First-principles data

| formula | symmetry | system | theory | result |
|---|---|---|---|---|
| h-BN | - | pair made of a C-on-B substitution and a Be-on-B substitution (CB–BeB) | HSE06 | μ_spin(q = 0) 0 μB; μ_spin(q = -1) 1 μB |
| SnTl2Cl2F2 | No. 139 | - | HSE06 | calculated band-gap energy 2.34 eV |